CdHgSe3Zn (No. 44) / PET-OMAD-S (machine-learned potential) / volume of the conventional unit cell (Z = 2) 315.5 Å³ / volume per atom 26.29 Å³
Mg3O4Zn (No. 156) / rigid-ion Morse (force field) / cell volume (8 atoms) 95.93 Å³
Co6FeMn (No. 123) / r²SCAN / cell volume V (8 atoms) 90.56 Å³
GeO6Si2 (No. 5) / rigid-ion Morse (force field) / unit-cell volume 247.3 Å³ / number of formula units Z 2
BiNbTi2 (No. 123) / DFT-LDA / unit cell volume (4 atoms) 71.35 Å³
FeLaLiO8Sr3 (No. 38) / r2SCAN+U / cell volume V (Z = 2) 366.5 Å³
InS2Sc (No. 160) / GGA-PBEsol / unit cell volume (hexagonal axes) 258.4 Å³ / number of formula units Z 3
Mg8SnSi3 (Pm-3m) / PET-OMAD-S (machine-learned potential) / unit-cell volume 265.5 Å³ / number of formula units Z 1
Na3O8PtY3 (No. 166) / r²SCAN / unit cell volume (hexagonal axes) 628.6 Å³ / number of atoms in the cell 45
Cu4Ni4Pt (No. 139) / MACE-MPA-0 (machine-learned potential) / cell volume V 215.3 Å³ / number of formula units Z 2
Fe2AlGe2 (P3m1) / r2SCAN+rVV10 / cell volume V (Z = 1) 70.80 Å³
Li2O3Te (No. 2) / r2SCAN+D4 / cell volume V (12 atoms) 159.8 Å³ / volume per atom 13.32 Å³
AlCl4Cu (No. 82) / GGA-PBEsol / cell volume V 295.7 Å³ / number of atoms in the cell 12
C4Nb3Ta (No. 25) / PET-MAD-S 1.6 (machine-learned potential) / unit cell volume 185.5 Å³ / number of atoms in the cell 16
AuBiSr (No. 36) / r²SCAN / unit-cell volume (Z = 4) 359.0 Å³
tetrataenite (FeNi) / SevenNet-l3i5 (machine-learned potential) / unit cell volume 22.52 Å³ / number of atoms in the cell 2 / volume per atom 11.26 Å³